DFT results

In1 Mg1 Zn2 (P-1, No. 2) / PET-OMAD-S (machine-learned potential) / volume of the conventional unit cell (4 atoms): 73.83 Å³